First-principles data

Q: What does r²SCAN give for C1 Nb1 V1 (I-4m2)?
A: The resistivity times mean free path, ρλ (along c) is 16.71 10⁻¹⁶ Ω m².

Task: estimate the r²SCAN result for hcp Re.
Answer: resistivity times mean free path, ρλ (along c) 4.574 10⁻¹⁶ Ω m²

Task: estimate the PBEsol result for B32 LiAl (+1.5% [111] uniaxial strain).
Answer: resistivity times mean free path, ρλ (along c) 25.25 10⁻¹⁶ Ω m², energy relative to the unstrained cell 1.142 meV/atom and uniaxial stress, positive in tension 1.618 GPa

Task: estimate the PBEsol result for Ge1 Nb1 Sb1 (P4/nmm).
Answer: resistivity times mean free path, ρλ (along c) 50.44 10⁻¹⁶ Ω m²

Task: estimate the r²SCAN result for PdNiSi4 (P4/mmm).
Answer: resistivity times mean free path, ρλ (along c) 11.48 10⁻¹⁶ Ω m²

Q: What does PBEsol give for ordered Ta0.4Nb0.6 (R-3m) (lattice fixed to that of Ta2Mo3)?
A: The resistivity times mean free path, ρλ (along c) is 4.951 10⁻¹⁶ Ω m².

Task: estimate the r²SCAN result for In2 N1 Sb1 (R3m) (lattice fixed to that of In2NAs).
Answer: resistivity times mean free path, ρλ (along c) 56.56 10⁻¹⁶ Ω m²

Task: estimate the PBEsol result for N1 Nb1 Ru1 (P4/nmm).
Answer: resistivity times mean free path, ρλ (along c) 23.96 10⁻¹⁶ Ω m²

Task: estimate the r²SCAN result for Ti2RuCu (P4mm).
Answer: resistivity times mean free path, ρλ (along c) 9.378 10⁻¹⁶ Ω m²

Task: estimate the PBEsol result for N3 Ti1 Zr2 (I4/mmm).
Answer: resistivity times mean free path, ρλ (along c) 10.31 10⁻¹⁶ Ω m²

Q: What does LDA give for Be (P6_3/mmc) (uniaxial [0001] strain of +2.4%, laterally clamped)?
A: The resistivity times mean free path, ρλ (along c) is 29.26 10⁻¹⁶ Ω m².

Q: What does PBEsol give for Cu2Al3 (P-3m1) (-2% biaxial strain in the (0001) plane)?
A: The resistivity times mean free path, ρλ (along c) is 14.52 10⁻¹⁶ Ω m², the energy relative to the unstrained cell is 10.32 meV/atom and the mean in-plane stress, positive in tension is -5.898 GPa.

Q: What does PBEsol give for Au2 B2 La1 (I4/mmm) (lattice fixed to that of LaCo2B2)?
A: The resistivity times mean free path, ρλ (along c) is 9.225 10⁻¹⁶ Ω m².

Q: What does PBEsol give for TaAl (P4/mmm)?
A: The resistivity times mean free path, ρλ (along c) is 9.435 10⁻¹⁶ Ω m².

Task: estimate the r²SCAN result for Co1 Cu2 Ti1 (P4mm).
Answer: resistivity times mean free path, ρλ (along c) 52.07 10⁻¹⁶ Ω m²

Q: What does PBEsol give for TiRuAgAl (I-4m2)?
A: The resistivity times mean free path, ρλ (along c) is 18.34 10⁻¹⁶ Ω m².

Q: What does r²SCAN give for hcp Hf?
A: The resistivity times mean free path, ρλ (along c) is 12.24 10⁻¹⁶ Ω m².

Task: estimate the PBEsol result for RuO2 (P42/mnm) (on the lattice of RhO2).
Answer: resistivity times mean free path, ρλ (along c) 10.75 10⁻¹⁶ Ω m²

Q: What does PW91 give for LiPt (P-6m2)?
A: The resistivity times mean free path, ρλ (along c) is 29.99 10⁻¹⁶ Ω m².

Q: What does r²SCAN give for ε-TaN (P-62m) (P = 3 GPa)?
A: The resistivity times mean free path, ρλ (along c) is 39.08 10⁻¹⁶ Ω m².

Q: What does PBEsol give for La1 Ru2 Si2 (I4/mmm)?
A: The resistivity times mean free path, ρλ (along c) is 9.053 10⁻¹⁶ Ω m².

Task: estimate the PBEsol result for C2 Ta1 Ti1 V1 (R3m).
Answer: resistivity times mean free path, ρλ (along c) 20.59 10⁻¹⁶ Ω m²

Q: What does PBEsol give for Ca1 Ge2 Sn2 (P-3m1)?
A: The resistivity times mean free path, ρλ (along c) is 35.53 10⁻¹⁶ Ω m².

Q: What does r²SCAN give for Al4 Ta1 W1 (P4/mmm)?
A: The resistivity times mean free path, ρλ (along c) is 18.99 10⁻¹⁶ Ω m².

Task: estimate the r²SCAN result for nickeline (NiAs) (P63/mmc).
Answer: resistivity times mean free path, ρλ (along c) 7.916 10⁻¹⁶ Ω m²

Task: estimate the PBEsol result for C2 Nb1 Ti1 (P4/mmm) ((1+1) SL).
Answer: resistivity times mean free path, ρλ (along c) 9.472 10⁻¹⁶ Ω m²

Q: What does PBEsol give for RhO2 (P42/mnm)?
A: The resistivity times mean free path, ρλ (along c) is 11.81 10⁻¹⁶ Ω m².

Task: estimate the PBEsol result for Ru3 Ta1 Ti2 (P4/mmm).
Answer: resistivity times mean free path, ρλ (along c) 15.17 10⁻¹⁶ Ω m², Poisson's ratio (Hill average) 0.318, longitudinal speed of sound in a polycrystal 5.868 km/s, transverse speed of sound in a polycrystal 3.030 km/s and elastic Debye temperature 413.6 K

Q: What does PBEsol give for Ba1 Si2 (P-3m1) (lattice fixed to that of CaSi2)?
A: The resistivity times mean free path, ρλ (along c) is 23.60 10⁻¹⁶ Ω m².

Q: What does PBEsol give for alpha-WC?
A: The resistivity times mean free path, ρλ (along c) is 27.88 10⁻¹⁶ Ω m².

Task: estimate the PBEsol result for Cd2 Si2 Sr1 (P-3m1).
Answer: resistivity times mean free path, ρλ (along c) 15.88 10⁻¹⁶ Ω m²

Task: estimate the r²SCAN result for ordered Ta0.5Nb0.5P (P4/mmm).
Answer: resistivity times mean free path, ρλ (along c) 6.045 10⁻¹⁶ Ω m²